Simulation summary

Rb3U2PuO9 (space group P-3m1); DFT-HSE06; theoretical minimum vertical gap between the valence and conduction bands: 1.46 eV
Hf2Zr3Al (space group Pmc21); DFT-r2SCAN; volume per atom: 22 Å3/atom
ordered Mg0.5Hg0.5Se0.75Te0.25 (space group P3m1), -1% biaxial strain parallel to (0001); DFT-PBEsol; wavenumber of the lowest-lying optical phonon at the Brillouin zone centre (negative if imaginary): 19.48 cm-1
RbNaAsS3 (space group C2/m); r2SCAN+rVV10 shifted to the HSE06 gap; index of refraction at 5° to the a-axis for a wavelength of 589 nm: 2.12; RI at 589 nm (along b): 2.19; refractive index at 589 nm approximately along c*: 2.35